Computed values

MACE-MPA-0 (machine-learned potential) predicts that tetragonal Au5Al3 in P4/mmm, tetragonal has a volume of the unit cell (8 atoms) of 134.5 Å³ and a volume per atom of 16.81 Å³. r2SCAN gives rhombohedral Pd7Ag6 in R-3m, rhombohedral a volume of the unit cell (hexagonal axes, Z = 3) of 649.4 Å³ and a volume per atom of 16.65 Å³. r2SCAN predicts that PaCo3 in P63/mmc has a unit cell volume of 109.5 Å³ and a number of atoms in the cell of 8. optB88-vdW gives trigonal ZrSSe in P3m1, trigonal a unit cell volume of 73.33 Å³, a number of formula units Z of 1 and a volume per atom of 24.44 Å³.